Computed values

crystal, symmetry, theory, result
copper(II) metavanadate, C2/c, r2SCAN+U, cell volume V 472.7 Å³; number of formula units Z 4; volume per atom 13.13 Å³
Mg2HgZn2Te5, Imm2, GGA-PBEsol, cell volume V 625.6 Å³; number of atoms in the cell 20